compound & symmetry & system & functional & remark & result \\
\hline
ScSb$_2$Se$_2$S$_2$Br & C2/m, monoclinic & - & optB88-vdW & doubtful: it includes the strain energy of another functional's geometry & formation enthalpy -0.97 eV atom⁻¹ \\
BiGaS3 & P21/m & - & PBEsol & - & frequency of the lowest Γ-point optical mode (negative values denote imaginary frequencies) 31.88 cm⁻¹; one-third of the trace of the high-frequency dielectric tensor 8.025; orientationally averaged refractive index in the long-wavelength limit 2.833 \\
Bi$_2$LaO$_4$Cl & P4/mmm, tetragonal & +1% biaxial strain in the (001) plane & AM05 & - & median of the optical transition energies 5.952 eV \\
IrMn$_3$Sc$_2$ & C2/m, monoclinic & - & r2SCAN & - & volume per atom 16.3 A^3/atom \\
Cu$_2$ZnSiSe$_4$ (copper zinc silicon selenide) & Pmn2$_1$, orthorhombic & substitutional Fe on the Zn site, 1 in 4 & PET-OMat-S (machine-learned potential) & - & ΔE$_{sub}$ 1.30 eV \\
MgZn3W4O16 & P2 & - & r2SCAN & signs depend on the cell's orientation & e14 coefficient -0.07 C m⁻²; e16 coefficient 0.13 C m⁻²; e21 coefficient 0.02 C m⁻²; e22 coefficient -0.17 C m⁻²; e23 coefficient -0.15 C m⁻²; e25 coefficient -0.05 C m⁻² \\
PdAg$_2$LiBr$_6$ & P1, triclinic & - & r2SCAN+rVV10 & - & zz component of the Li electric-field-gradient tensor in its principal axis system -0.054 ×10²¹ V/m²; EFG asymmetry (Li) 0.77; magnitude of e²qQ/h at the Li site 0.052 MHz; max. NQR freq. (Li) 0.029 MHz \\
hexagonal barium dihydride & - & electron carriers & HSE06 with spin–orbit coupling & - & 300 K Seebeck coefficient when doped to 1e+18 carriers per cubic centimeter -499 uV/K; 300 K Seebeck coefficient when doped to 1e+19 carriers per cubic centimeter -304 uV/K; 300 K Seebeck coefficient when doped to 1e+20 carriers per cubic centimeter -130 uV/K; 300 K Seebeck coefficient when doped to 1e+21 carriers per cubic centimeter -34 uV/K \\
Nb$_2$Ti$_3$B$_6$ & Cmmm, orthorhombic & - & r2SCAN & - & partial DOS of Ti 3d states at E$_F$ per eV and Ti atom 0.56; partial DOS of Nb 4d states at E$_F$ per eV and Nb atom 0.58; partial DOS of B 2p states at E$_F$ per eV and B atom 0.062 \\
ThK$_2$Cl$_4$IBr & Cm, monoclinic & - & PBEsol & doubtful & m$_e$* 6.59 mₑ \\
Ba3CaRhO6 & R-3c & - & r2SCAN & - & Ba 5p electron count per atom (filled states) 5.8; centre of gravity of the occupied Ba 5p states with respect to the top of the valence band -11.62 eV; Rh 4d electron count per atom (filled states) 7.0; centre of gravity of the occupied Rh 4d states with respect to the top of the valence band -3.24 eV; O 2p electron count per atom (filled states) 5.2; centre of gravity of the occupied O 2p states with respect to the top of the valence band -2.54 eV \\
FeAlF6 & R-3 & - & r2SCAN+U & - & density 3.51 g cm⁻³; formation energy with respect to competing phases 13 meV per atom \\
Rh$_2$CoNb & P4/mmm, tetragonal & - & r2SCAN & - & partial DOS of Nb 4d states at E$_F$ per eV and Nb atom 0.25; partial DOS of Co 3d states at E$_F$ per eV and Co atom 0.62; partial DOS of Rh 4d states at E$_F$ per eV and Rh atom 0.24 \\
CuBiSeO & P4/nmm, tetragonal & +0.75% biaxial strain in the (001) plane & PBEsol & - & out-of-plane strain normal to (001) -0.966 % \\
double perovskite TiCoLa$_2$O$_6$ & - & - & HSE06 & - & calculated minimum direct band gap 3.92 eV \\
Cr$_2$MoSi$_6$ & C222, orthorhombic & holes in the valence band & r2SCAN with spin–orbit coupling & The undoped crystal's own electrons and holes change the coefficient by 10 μV/K or more up to 10¹⁹ per cm³ at 600 K and up to 10²⁰ at 900 K, and the second set's often at heavier doping and lower temperature too. Those values hang on the gap, and on giving electrons and holes the same relaxation time. HSE06 gives these bands a gap of 1.10 eV & 600 K Seebeck coefficient when doped to 1e+18 carriers per cubic centimeter 125 uV/K; 600 K Seebeck coefficient when doped to 1e+19 carriers per cubic centimeter 398 uV/K; 600 K Seebeck coefficient when doped to 1e+20 carriers per cubic centimeter 273 uV/K; 600 K Seebeck coefficient when doped to 1e+21 carriers per cubic centimeter 132 uV/K \\
Ni$_2$Pt$_3$Co$_2$ & R3m, rhombohedral & - & PBEsol+DMFT & - & maximum PM-phase persistent d-shell moment 1.409 μB; largest instantaneous d-shell magnetic moment 1.828 μB; quasiparticle mass enhancement 2.954 \\
TiGeO$_4$ & Cmmm, orthorhombic & O self-interstitial & HSE06 & further charges may be stable & (0/2-) level relative to the valence band maximum 2.72 eV; (0/2-) level's depth below the conduction band minimum 0.18 eV \\
CaIn2Zn3 & P4/mmm & - & LDA & doubtful & DOS near E$_F$ (about ±0.4 eV) 0.375 states/eV per atom \\
Zn$_4$Mg$_3$O$_7$ & C2/m, monoclinic & neutral vacant Zn site (site 1 of 2), 42-atom cell & LDA & doubtful: the moment doesn't fit the electron count, so bands are partly filled on this k-mesh & net spin magnetization integrated over the cell 1.74 μB; largest atomic spin magnetic moment 0.168 μB \\
Ni$_9$CuO$_{10}$ & P$\bar{1}$, triclinic & - & r2SCAN+U & - & density 6.80 g cm⁻³; formation energy with respect to competing phases 26 meV per atom \\
Sn$_3$Pb$_2$Cd$_3$S$_8$ & Pmm2, orthorhombic & - & r2SCAN & - & volume per atom 23.6 A^3/atom \\
C4H14CdCl4N2 & P21/c & electrons & HSE06 with spin–orbit coupling & - & 300 K Seebeck coefficient when doped to 1e+18 carriers per cubic centimeter -480 uV/K; 300 K Seebeck coefficient when doped to 1e+19 carriers per cubic centimeter -285 uV/K; 300 K Seebeck coefficient when doped to 1e+20 carriers per cubic centimeter -118 uV/K; 300 K Seebeck coefficient when doped to 1e+21 carriers per cubic centimeter -19 uV/K \\
BiAg$_3$S$_4$ & I$\bar{4}$2m, tetragonal & - & PBEsol & - & frequency of the lowest Γ-point optical mode (negative values denote imaginary frequencies) 42.17 cm⁻¹ \\
V$_4$Cu$_3$Te$_8$ & R3m, rhombohedral & - & r2SCAN & - & volume per atom 24.5 A^3/atom \\
Li$_3$PSSe$_3$ & Cm, monoclinic & - & PBEsol & without LO-TO splitting & highest phonon wavenumber at q = 0 (without LO–TO splitting) 508 cm⁻¹ \\
VSe$_4$Br & C2/c, monoclinic & - & r2SCAN with spin–orbit coupling & - & r²SCAN energy gap with spin-orbit interaction 0.33 eV \\
Al$_7$Co$_5$ & Amm2, orthorhombic & +1.5% shear strain between [100] and [010] & GAM & - & DOS near E$_F$ (about ±0.4 eV) 0.852 states/eV per atom; near-E$_F$ spin polarization -43.34 %; largest atomic spin magnetic moment 1.195 μB \\
amorphous HfO2 & - & Zn on Hf's site, mean over sites & HSE06 & this method missed its lab check; a learned potential made the glass & E$_t$ − E$_V$, vertical transition -1 → -2 2.74 eV; vertical (Franck–Condon) -1 → -2 transition level below the CBM 2.87 eV \\
GaNb$_4$C$_2$ & R$\bar{3}$m, rhombohedral & neutral vacant Nb site (site 2 of 2), 28-atom cell & HSEsol & - & DOS near E$_F$ (about ±0.4 eV) 0.313 states/eV per atom \\
ZnMgSe$_2$ & Pmn2$_1$, orthorhombic & - & PBEsol & - & volume per atom 24.8 A^3/atom \\
orthorhombic dysprosium orthoaluminate & - & - & r2SCAN & - & ion-clamped dielectric constant 3.86; ionic dielectric constant 12.5; n 1.96; birefringence δ 0.035; sub-bandgap reflectance 0.106; electronic polarizability α$_e$ 5.91 Å³ per formula unit \\